DFT results

Q: What does r²SCAN give for Ta₅MoMn₄ (P4/mmm)?
A: The mean Ta Bader volume is 14.8 Å3, the mean Mo Bader volume is 16.9 Å3 and the mean Mn Bader volume is 14.0 Å3.

Task: estimate the r²SCAN+rVV10 result for sulvanite-type copper niobium selenide.
Answer: shear modulus of elasticity 26 GPa and elastic modulus (E) 65 GPa

Q: What does r²SCAN + SOC give for holes in HgZnSe2 (Cm) (remark: The undoped crystal's own electrons and holes change the coefficient by 10 μV/K or more up to 10¹⁸ per cm³ at 600 K and up to 10¹⁹ at 900 K, and the second set's often at heavier doping and lower temperature too. Those values, of which some even have their sign reversed, hang on the gap, and on giving electrons and holes the same relaxation time. r2SCAN usually makes a gap too narrow. HSE06 gives these bands a gap of 0.84 eV)?
A: The Seebeck coefficient at 600 K and a carrier concentration of 1e+18 cm⁻³ is 186 uV/K, the Seebeck coefficient at 600 K and a carrier concentration of 1e+19 cm⁻³ is 366 uV/K, the Seebeck coefficient at 600 K and a carrier concentration of 1e+20 cm⁻³ is 203 uV/K and the Seebeck coefficient at 600 K and a carrier concentration of 1e+21 cm⁻³ is 87 uV/K.

Q: What does a dielectric-dependent hybrid + SOC give for the β-Al₁.₅In₀.₂₅Ga₀.₂₅O₃–β-(Al₀.₇₅In₀.₂₅)₂O₃ heterointerface grown on β-Ga₂O₃(001) (remark: this method failed a lab check: barrier for holes)?
A: The Ev(first layer) - Ev(second layer) is -0.057 eV.

Task: estimate the r²SCAN shifted to the HSE06 gap + SOC result for Na₂PbTeSe (Cmcm).
Answer: index of refraction along a at a wavelength of 589 nm 4.15, n (E ∥ b, λ = 589 nm) 2.88 and RI at 589 nm (along c) 3.87

Task: estimate the r²SCAN result for SrEr₂S₄ (Pnma).
Answer: average electron effective mass 0.51 m0

Q: What does r²SCAN shifted to the HSE06 gap + SOC give for CsBiBeCl₆ (P3)?
A: The refractive index n (λ → ∞) is 1.79, the high-frequency dielectric constant ε∞ is 3.21, the n at 589 nm is 1.84, the long-wavelength refractive-index anisotropy is 0.072, the birefringence Δn at 589 nm is 0.083 and the Abbe value is 24.

Task: estimate the r²SCAN result for Cs₈Mg₃Sn(SeO₄)₈·24H₂O (P1̄).
Answer: V/N 12.6 Å^3/atom

Task: estimate the r²SCAN result for KPuO₂(CO₃) (P6₃/mmc).
Answer: root-mean-square displacement of potassium along the c axis at 298 K 0.129 Å, u_rms,⊥c(K, 298 K) 0.145 Å, root-mean-square displacement of plutonium along the c axis at 298 K 0.104 Å, u_rms,⊥c(Pu, 298 K) 0.070 Å, root-mean-square displacement of carbon along the c axis at 298 K 0.137 Å and u_rms,⊥c(C, 298 K) 0.075 Å

Q: What does r²SCAN give for Sc₂AgAu₃ (P4mm)?
A: The perceptual lightness L* is 77, the color coordinate a* is -4, the CIELAB yellow-blue coordinate b* is 3 and the CIELAB chroma is 5.

Q: What does r²SCAN give for Sr₂Pd₃AgZn₄ (P4̄m2)?
A: The elastic constant C11 is 107 GPa, the elastic constant C12 is 42.3 GPa, the elastic constant C13 is 73.5 GPa, the elastic constant C33 is 99.6 GPa, the elastic constant C44 is 25.8 GPa and the elastic constant C66 is 10.3 GPa.

Task: estimate the r²SCAN result for K₃(CO₃)F (R3̄c).
Answer: electron Fröhlich coupling constant 4.33, conduction-band polaron binding energy 183 meV, m*_pol (electron) 1.7 m0, Fröhlich α (holes) 13.8 and mean longitudinal optical phonon energy 40 meV

Q: What does r²SCAN give for CrSi₂ (chromium disilicide) (I4/mmm)?
A: The plasma frequency is 1.10 eV, the root-mean-square Fermi velocity is 3.06 ×10⁵ m/s, the ρ0 × λ is 137 ×10⁻¹⁶ Ω m², the minimum plasma frequency is 0.96 eV, the ħω_p (max) is 1.35 eV and the ρλ along the most favorable axis is 134 ×10⁻¹⁶ Ω m².

Task: estimate the MACE-MPA-0 (machine-learned potential) result for CaAs (P-62m) (+1% uniaxial strain along [0001]).
Answer: energy difference ΔE with respect to the unstrained lattice 0.760 meV atom⁻¹ and σ (uniaxial, tension positive) 0.910 GPa

Task: estimate the r²SCAN+U result for Ac₄Al₃VO₁₂ (Im3̄m).
Answer: average electron effective mass 20.00 m0

Task: estimate the GGA-PBEsol result for Zr₄Rh₄As₃P (P4̄3m).
Answer: V/N 18.0 Å^3/atom

Q: What does r²SCAN give for Ni3AlO6 (P21/m)?
A: The B0 is 144 GPa.

Q: What does r²SCAN give for SiO₂ (silicon(IV) oxide) (Pna2₁)?
A: The E above hull is 6 meV atom⁻¹, the atomisation energy per atom is 6.46 eV/atom and the calculated density is 2.27 g/cm³.
When SiO2 (hexagonal quartz-like) is measured, the density is 2.65 g/cm³. When SiO2 (phase not stated) is measured, the cohesive energy is 6.43 eV per atom (heats of formation).

Task: estimate the r²SCAN result for Hf₃S₄Te₂ (P3m1).
Answer: DOS near EF (about ±0.2 eV) 0.190 states/eV per atom

Task: estimate the r²SCAN+rVV10 result for C₁₆H₂₈N₂O₄ (P1̄).
Answer: shear modulus of elasticity 5.1 GPa, elastic modulus (E) 13.5 GPa, Poisson ratio (ν) 0.32, calculated density 1.30 g/cm³, bulk modulus 12.0 GPa and universal anisotropy 4.3

Q: What does LDA give for Sr₄Cd (Pm3̄m)?
A: The min. optical phonon freq. at Γ (imag. as negative) is 16.90 cm-1.

Task: estimate the r²SCAN result for Y3Rh2PdSn3 (P-62m).
Answer: EFG Vzz (Y) 3.86 ×10²¹ V/m², electric field gradient asymmetry η at the yttrium nucleus 0.39, EFG Vzz (Rh) 17.7 ×10²¹ V/m², electric field gradient asymmetry η at the rhodium nucleus 0.00, EFG Vzz (Pd) 6.51 ×10²¹ V/m² and electric field gradient asymmetry η at the palladium nucleus 0.00

Task: estimate the r²SCAN+D4 result for Lu₂C (P4₂/mnm).
Answer: ΔHf -0.38 eV/atom

Q: What does r²SCAN give for rock-salt zirconium monoarsenide?
A: The absorption cross section per unit volume of a small sphere in water from 400 to 700 nm is 18 μm²/μm³ and the absorption cross section per unit volume of a small sphere in water from 700 to 1350 nm is 11 μm²/μm³.

Q: What does r²SCAN with HSE06 band edges give for the ZrC/4H-SiC (0001) metal-semiconductor junction (remark: this method failed its lab check)?
A: The electron injection barrier is 2.02 eV and the hole injection barrier is 1.12 eV.

Task: estimate the r²SCAN result for Ca₂BiPtO₆ (P2₁/c).
Answer: EFG Vzz (Ca) -3.01 ×10²¹ V/m², electric field gradient asymmetry η at the calcium nucleus 0.66, modulus of the calcium nuclear quadrupole coupling e²Qq/h 2.97 MHz, highest pure quadrupole resonance frequency of calcium 0.608 MHz, EFG Vzz (Bi) -6.60 ×10²¹ V/m² and electric field gradient asymmetry η at the bismuth nucleus 0.61

Q: What does r²SCAN give for a substitutionally disordered alloy of Cu₂Hg₀.₂₅Mn₀.₇₅SnS₄ (I4̄2m)?
A: The mean absolute spin magnetic moment within Mn atomic spheres is 4.16 Bohr magnetons.

Q: What does r²SCAN give for Cs₂Cd₃F₈ (C2/m)?
A: The hole effective mass along the c axis is 3.8 m0 and the effective hole mass parallel to b is 18 m0.

Task: estimate the r²SCAN result for V₃Al₂C (P4₁32).
Answer: shear modulus of elasticity 131 GPa, elastic modulus (E) 322 GPa, Poisson ratio (ν) 0.23, calculated density 4.97 g/cm³, bulk modulus 200 GPa and universal anisotropy 0.06

Task: estimate the r²SCAN result for CaMgZn (Cmcm).
Answer: ΔHf -0.19 eV/atom

Q: What does r²SCAN+rVV10 give for Mn2Te2Se (P-1)?
A: The maximum magnetic moment on an individual atom is 4.04 Bohr magnetons, the saturation magnetisation μ_0M_s is 0.00 T, the absolute spin polarisation at the Fermi level is 0.00 % and the E(lowest non-FM order) − E(FM) is -9 meV per magnetic atom.

Task: estimate the r²SCAN result for SmAuGe (P6₃mc).
Answer: V/N 21.9 Å^3/atom